[DFT-PBEsol] CsLaSn2S6 (P4/mmm): volume of the conventional unit cell = 247.7 Å³, number of formula units Z = 1, volume per atom = 24.77 Å³
[PET-OMat-S (machine-learned potential)] NbTa₂TiO₈ (No. 35): volume of the conventional unit cell (Z = 2) = 283.4 Å³
[MACE-MPA-0 (machine-learned potential)] GaW₄Ge (No. 123): volume of the conventional unit cell (6 atoms) = 92.56 Å³
[r²SCAN+U] HfCrSbO₆ (No. 163): volume of the conventional unit cell = 202.9 Å³, number of formula units Z = 2
[DFT-HSE06] cubic BaSnO3 (Pm-3m): volume of the conventional unit cell (Z = 1) = 70.00 Å³
[r²SCAN+rVV10] BiCe₃Te₂ (No. 164): volume of the conventional unit cell = 202.6 Å³, number of atoms in the cell = 6, volume per atom = 33.77 Å³
[r²SCAN0] Ba₂MgB₂O₆ (No. 166): volume of the conventional unit cell (hexagonal axes, 33 atoms) = 405.2 Å³, volume per atom = 12.28 Å³
[DFT-r2SCAN] chalcopyrite AGSe: volume of the conventional unit cell = 398.0 Å³, number of atoms in the cell = 16
[DFT-r2SCAN] CdRuW₅ (No. 129): volume of the conventional unit cell (14 atoms) = 227.1 Å³
[DFT-HSE06] KRbS (P63/mmc): volume of the conventional unit cell (6 atoms) = 189.9 Å³
[rVV10] cubic PbHfO3 (Pm-3m): volume of the conventional unit cell = 72.18 Å³, number of atoms in the cell = 5
[DFT-HSE06] SnGaAg₂Sr (No. 44): volume of the conventional unit cell = 239.2 Å³, number of formula units Z = 2
[AM05] Ti3Co3Si2Ge (P-6): volume of the conventional unit cell = 114.8 Å³, number of formula units Z = 1
[rigid-ion Morse (force field)] perovskite calcium titanate (No. 62): volume of the conventional unit cell (20 atoms) = 224.7 Å³
[DFT-r2SCAN] AlBiO₃ (No. 167): volume of the conventional unit cell (hexagonal axes, 30 atoms) = 322.5 Å³
[r²SCAN+U] ZnCrP2O7 (P-1): volume of the conventional unit cell (22 atoms) = 244.4 Å³
[DFT-r2SCAN] Ba2GeO2S2 (P21/m): volume of the conventional unit cell = 315.7 Å³, number of formula units Z = 2
[DFT-PBEsol] Ti₃PbBaO₈ (No. 8): volume of the conventional unit cell (26 atoms) = 366.4 Å³, volume per atom = 14.09 Å³
[DFT-r2SCAN] NaPt2Si2 (I4/mmm): volume of the conventional unit cell (10 atoms) = 167.8 Å³, volume per atom = 16.78 Å³
[PET-OMAD-S (machine-learned potential)] Y₂Si₃ (No. 12): volume of the conventional unit cell = 193.3 Å³, number of formula units Z = 2
[r²SCAN+U] delafossite RhCuO₂: volume of the conventional unit cell (hexagonal axes, Z = 3) = 140.8 Å³
[HSE03] Sc₂Ti₆N (No. 164): volume of the conventional unit cell (9 atoms) = 154.5 Å³
[DFT-PBEsol] Co₂Si (dicobalt silicide) (No. 189): volume of the conventional unit cell (Z = 3) = 97.92 Å³
[DFT-r2SCAN] BeZnSnSiAs4 (I-4): volume of the conventional unit cell (Z = 2) = 351.4 Å³, volume per atom = 21.96 Å³